According to PBE+D3, antiferroelectric KCN has a polycrystalline shear modulus G of 5.92 GPa, a polycrystalline elastic modulus E of 15.9 GPa and a Poisson's ratio of a randomly oriented polycrystal of 0.346.

At the r2SCAN meta-GGA level, tetragonal In₁₂GeBi₃ [P4/mmm] shows a mean atomic volume of 27.2 A^3/atom.